First-principles data

Q: What does r2SCAN give for K3Tl3MnO8 in R-3m?
A: The ΔE_hull is 45 meV atom⁻¹, the atomisation energy per atom is 3.65 eV atom⁻¹, the mass density is 6.45 g/cc and the heat of formation with spin-orbit effects included is -1.312 eV atom⁻¹.

Q: What does PBEsol+DMFT give for Ru2Bi3ScO9 in C2/m (at 20 gigapascals)?
A: The maximum dynamically screened moment of a d shell in the paramagnetic state is 0.559 μB, the maximum instantaneous local moment of a d shell is 1.409 μB and the m*/m_band is 1.845.

Q: What does r2SCAN give for Rb4CuSi2O7 in P-1 (at 300 K)?
A: The monoisotopic lattice thermal conductivity is 1.2 W/mK, the lattice contribution to the thermal conductivity with 100 nm grains is 1.0 W/mK, the lattice contribution to the thermal diffusivity is 0.66 mm²/s and the volumetric heat capacity at constant volume is 1.73 MJ/(m³ K).

Task: estimate the the study of adsorption in HSE06+D4 (starting from r²SCAN's structures) result for a (101)-oriented weberite-type TaLa3O7 surface.
Answer: ΔE_ads(OH) at the HSE06-D4 level 0.79 eV

Task: estimate the revTPSS result for In2Ga5AlAs8 in P3m1 (remark: doubtful: it includes the strain energy of another functional's geometry).
Answer: enthalpy of formation -0.26 eV atom⁻¹

Q: What does HSE06 give for fluorite-type PtSn2 in Fm-3m?
A: The density of states N(E) averaged over approximately E_F ± 0.2 eV is 0.258 states/eV per atom and the Fermi velocity averaged over the Fermi surface is 11.09 10⁵ m/s.

Q: What does HSEsol give for InSc3Cs4P8S28 in C2?
A: The volume per atom is 26.4 Å^3/atom.

Task: estimate the r2SCAN result for MgSc3N in Cm.
Answer: J_s 0.086 T and electron spin polarisation at ε_F -4 %

Q: What does DD-RSH-CAM give for a vacancy on the O sublattice in monoclinic Dy2O3 in C2/m (4i site at (0.03, 0, 0.66)) (remark: 4f levels left out)?
A: The (2+/+) thermodynamic transition level above the valence band edge is 4.63 eV, the (2+/+) thermodynamic transition level below the conduction band edge is 2.20 eV, the (+/0) thermodynamic transition level above the valence band edge is 5.06 eV, the donor ionization energy (+/0) is 1.77 eV, the acceptor ionization energy (0/−) is 6.01 eV and the (0/−) thermodynamic transition level below the conduction band edge is 0.82 eV.

Task: estimate the r2SCAN result for Mo4Ru5Al in P4/mmm (+1.5% shear strain between [100] and [001]).
Answer: mean nearest-neighbor separation 2.657 Å, shortest center-to-vertex distance in the Mo coordination polyhedron 2.657 Å and largest Mo–ligand distance in the first coordination shell 2.826 Å

Task: estimate the r2SCAN result for Ga6Cu4Ba in P-6m2.
Answer: shear modulus μ 40.8 GPa, Young's modulus 105 GPa, Poisson's ratio (μ) 0.28, mass density 7.29 g/cc, K 81.1 GPa and universal anisotropy factor A_U 0.06

Q: What does r²SCAN with spin–orbit coupling give for electrons in NaSbP2S6 in P21?
A: The Seebeck coefficient at 900 K and a carrier concentration of 1e+18 cm⁻³ is -724 uV/K, the Seebeck coefficient at 900 K and a carrier concentration of 1e+19 cm⁻³ is -526 uV/K, the Seebeck coefficient at 900 K and a carrier concentration of 1e+20 cm⁻³ is -328 uV/K and the Seebeck coefficient at 900 K and a carrier concentration of 1e+21 cm⁻³ is -130 uV/K.

Task: estimate the r²SCAN+rVV10 shifted to the HSE06 gap result for K2CsOCl in P4/mmm.
Answer: theoretical optical absorption onset relative to E_g 0.43 eV, direct optical absorption onset E_onset at 10 μm⁻¹ 5.54 eV, 589 nm absorption coefficient due to k-conserving transitions 0.82 per μm and ideal solar cell efficiency for a 0.5 μm thick absorber with direct absorption only 19.4 %

Q: What does r²SCAN+rVV10 give for NdAl3Br12 in P3121?
A: The distance between the nearest aluminum and bromine atoms is 2.25 Å and the distance between the nearest neodymium and bromine atoms is 2.95 Å.

Task: estimate the r²SCAN+rVV10 with HSE06 band edges result for O on F's site in Sn(PF6)F in P1 (site 1a at 0.03 0.95 0.43).
Answer: N_unpaired (q = +1) 0.00, N_unpaired (q = 0) 1 and N_unpaired (q = -1) 0.00

Q: What does r2SCAN give for Ag9Rh4La11 in Cmmm?
A: The distance between the nearest lanthanum and rhodium atoms is 2.84 Å, the nearest-neighbour Ag–Ag distance is 3.03 Å, the distance between the nearest rhodium and silver atoms is 3.05 Å and the distance between the nearest lanthanum and silver atoms is 3.21 Å.